crystal & space group & method & result \\
\hline
NbIr3 & Pm-3m & optB88-vdW & conventional cell volume 60.49 Å³; number of atoms in the cell 4; volume per atom 15.12 Å³ \\
tetragonal ordered Cd$_{0.25}$Hg$_{0.75}$Te & No. 121 & B3LYP & conventional cell volume (16 atoms) 604.3 Å³ \\
tetragonal Ca1 Cl4 Ni1 & No. 140 & r²SCAN & conventional cell volume 531.9 Å³; number of formula units Z 4 \\
HfZrH4 & P4/mmm & LDA & conventional cell volume 51.21 Å³; number of formula units Z 1 \\
orthorhombic Cu2 Ni2 Ru1 & No. 44 & MACE-MPA-0 (machine-learned potential) & conventional cell volume 120.3 Å³; number of atoms in the cell 10 \\
Sr2PtAu & P4/mmm & WC & conventional cell volume (Z = 1) 101.3 Å³; volume per atom 25.34 Å³ \\
InScO3 & R3c & LDA & conventional cell volume (hexagonal axes) 356.6 Å³; number of formula units Z 6 \\
tetragonal Al2 Ni1 Rh1 & No. 123 & PET-OMat-S (machine-learned potential) & conventional cell volume 51.60 Å³; number of atoms in the cell 4 \\
tetragonal As3 Ba1 Cu4 & No. 123 & r²SCAN & conventional cell volume 150.6 Å³; number of formula units Z 1 \\
Ti2WRu3Si3 & Amm2 & PBEsol & conventional cell volume (Z = 2) 250.6 Å³ \\
orthorhombic Cu2 Li1 Na1 S2 & No. 44 & r2SCAN+D3(BJ) & conventional cell volume 378.2 Å³; number of formula units Z 4; volume per atom 15.76 Å³ \\
monoclinic Ni3 Sn4 & No. 12 & optB88-vdW & conventional cell volume 260.9 Å³; number of atoms in the cell 14 \\
Ti3AlN & Pm-3m & PBEsol+U & conventional cell volume (5 atoms) 70.38 Å³; volume per atom 14.07 Å³ \\
tetragonal Mg3 Pd4 Y1 & No. 123 & r²SCAN & conventional cell volume (Z = 1) 138.4 Å³ \\
Zn20Al19Sb3As20S18 & Cm & r2SCANh & conventional cell volume 3485 Å³; number of atoms in the cell 160; volume per atom 21.78 Å³ \\
LiNbS2 & P-6m2 & r²SCAN & conventional cell volume (Z = 1) 65.28 Å³ \\
monoclinic Hf1 Si8 Ti7 & No. 6 & r²SCAN & conventional cell volume 240.5 Å³; number of formula units Z 1 \\
orthorhombic Al1 Bi1 Ga1 N1 & No. 25 & r²SCAN & conventional cell volume 78.18 Å³; number of atoms in the cell 4 \\
triclinic S3 Te1 W2 & No. 1 & r2SCAN+D3(BJ) & conventional cell volume 119.8 Å³; number of formula units Z 1 \\
orthorhombic C2 Cu1 K2 O6 & No. 43 & HSE06 & conventional cell volume (Z = 8) 1276 Å³ \\
monoclinic Be2 P3 Sb1 Si2 & No. 5 & SCAN+rVV10 & conventional cell volume 291.2 Å³; number of formula units Z 2 \\
tetragonal Ag1 Sc1 Se2 & No. 113 & r2SCAN+D3(BJ)-ATM & conventional cell volume 172.6 Å³; number of formula units Z 2 \\
Mg5S3Se2 & R3m & MACE-MPA-0 (machine-learned potential) & conventional cell volume (hexagonal axes) 744.4 Å³; number of formula units Z 3 \\
monoclinic Ge1 O12 Si2 Sn3 & No. 3 & rigid-ion Morse (force field) & conventional cell volume (Z = 1) 273.8 Å³; volume per atom 15.21 Å³ \\